DFT results

1. tetragonal Si$_{6}$C$_{5}$Ge (space group P-4m2), neutral Li interstitial (Li$_{i}$), supercell size: 48 atoms, reference: pure elements: r²SCAN (remark: doubtful: it includes the strain energy of another functional's geometry) formation energy 0.36 eV
2. Sn3TeSe2 (space group Pnma), temperature: 600, bands: hse06, carriers: electrons, doping: 19: r2SCAN's bands fitted to HSE06's (with spin-orbit coupling) band gap of the bands used, in HSE06 with spin-orbit coupling 0.77 eV
3. orthorhombic Sc$_{2}$Pt$_{4}$InSi (space group Amm2): r²SCAN calculated band gap with spin-orbit coupling 0.00 eV
4. (010)-oriented monoclinic Ca$_{2}$Pd$_{2}$Bi surface (space group C2/c), film thickness 5.6 Å: r²SCAN (remark: doubtful) density of states within about 0.2 eV of the Fermi level 0.362 states/eV per atom
5. orthorhombic Cs$_{2}$In$_{2}$Br$_{5}$ (space group Ima2): r2SCAN+rVV10 mean Bader basin volume (Cs) 41.4 Å³, mean Bader basin volume (In) 28.2 Å³, mean Bader basin volume (Br) 41.1 Å³
6. rhombohedral Fe$_{3}$GaC (space group R-3m), j: 0.3, double counting: fixed, bands: r2scan, kelvin: 600: r2SCAN+DMFT at 600 K with J = 0.3 eV and a fixed double counting (remark: with mostly assumed scattering) paramagnet's electronic thermal conductivity at 600 K by DMFT 17.7 W/(m K)
7. I4mm BaSrTi$_{2}$O$_{6}$(100) [perovskite (110)] deposited on I-42d CuInS$_{2}$(110): r2SCAN+rVV10 with HSE06 band edges valence offset (film less substrate) -2.49 eV, conduction offset (film less substrate) -0.369 eV
8. tetragonal MgZnSi$_{2}$As$_{4}$ (space group I-4), Li-on-Mg substitution (LiMg): the study of a defect (r2SCAN, against HSE06's band edges) defect's formation energy in mid-gap, under the growth that favours it 0.22 eV
9. Ca2Zn12Al5 (space group R-3m): r²SCAN (remark: metallic, and in good metals electrons carry most of the heat) bulk over shear modulus 1.69, longitudinal sound speed 5.10 km/s, transverse sound speed 2.93 km/s, mean sound speed 3.26 km/s, Debye temperature 382 K, minimum lattice thermal conductivity 0.95 W/(m K)
10. Sr2CuInO3S (space group P4/nmm): r2SCAN shifted to the HSE06 gap calculated onset above band gap 0.12 eV, onset of direct absorption at 10 per μm 3.86 eV, direct absorption at 589 nm 0.88 per μm, efficiency of an ideal solar cell 0.5 μm thick by direct absorption 17.6 %
11. rhombohedral RbIn$_{2}$AcBr$_{6}$ (space group R3): r2SCAN+SOC valence spin splitting 47 meV, conduction spin splitting 68 meV
12. tetragonal HgGa$_{2}$SiAs$_{4}$ (space group I-4): r2SCAN+rVV10 density 5.99 g/cm³, energy above competing phases 53 meV/atom, cohesive energy 3.19 eV/atom
13. NbSe2 (space group P63/mmc), Ta substituting for Nb (site 1 of 2), 1 in 12: r2SCAN+D3(BJ) density of states within about 0.4 eV of the Fermi level 0.598 states/eV per atom
14. rock-salt VN (space group Fm-3m), S at infinite dilution: r²SCAN (remark: it replaces N) heat of solution at saturation 2.55 eV, change of volume 11.1 Å³ per solute atom
15. monoclinic CsFePuS$_{3}$ (space group P2$_{1}$/m): r2SCAN+rVV10 sizes of spin moments (with spin-orbit coupling, Fe) 3.22 μB, sizes of spin moments (with spin-orbit coupling, Pu) 4.39 μB, sizes of spin moments (with spin-orbit coupling, S) 0.12 μB, net spin moment (with spin-orbit coupling) 0.86 μB per formula unit
16. monoclinic Tl$_{3}$HoSc$_{2}$Se$_{6}$ (space group C2/m): r2SCAN+rVV10 shifted to the HSE06 gap (remark: 4f levels left out) calculated onset above band gap 1.10 eV, onset of direct absorption at 10 per μm 2.95 eV, direct absorption at 589 nm 0.24 per μm, efficiency of an ideal solar cell 0.5 μm thick by direct absorption 8.1 %
17. trigonal SnV$_{2}$I$_{6}$ (space group P-31m): r2SCAN+rVV10 magnetic moment 0.00 μB/atom
18. Mg2ZrIn3 (space group Cmmm): r²SCAN interband ε2 (0.5 eV) 33, interband ε2 (0.75 eV) 25, interband ε2 (1 eV) 24, interband ε2 (1.25 eV) 36, interband ε2 (1.5 eV) 40, interband ε2 (2 eV) 32
19. SrLaBiS (space group R3m): SevenNet-0 (machine-learned potential) lowest optical phonon at the zone centre (negative if imaginary) 65.02 cm⁻¹
20. monoclinic AgAlTeS (space group Cc): r2SCAN and r2SCAN+rVV10 static dielectric constant 8.8
21. BiIn4Se3 (space group I4/mmm): r2SCAN+rVV10 elongation of the equilibrium shape 1, flatness of the equilibrium shape 1.04, share of the equilibrium shape on its main form of face 31 %, mean surface energy of the equilibrium shape 0.45 J/m², formation energy of a 5 nm particle -0.343 eV per atom, sphericity of the equilibrium shape 0.97
22. tetragonal BaRuZnGa$_{2}$ (space group P4/mmm): r²SCAN field gradient Vzz (Ba) 0.99 ×10²¹ V/m², field gradient's asymmetry (Ba) 0.00, quadrupole coupling size (Ba) 5.62 MHz, highest NQR line (Ba) 2.81 MHz, field gradient Vzz (Ru) -1.37 ×10²¹ V/m², field gradient's asymmetry (Ru) 0.00
23. orthorhombic Nb$_{2}$CoB$_{2}$ (space group Immm): r²SCAN field gradient Vzz (Nb) 2.03 ×10²¹ V/m², field gradient's asymmetry (Nb) 0.79, quadrupole coupling size (Nb) 15.7 MHz, highest NQR line (Nb) 2.48 MHz, field gradient Vzz (Co) -1.37 ×10²¹ V/m², field gradient's asymmetry (Co) 0.43
24. Ca2CoTeO6 (space group P21/c): r2SCAN+U formation energy -2.25 eV/atom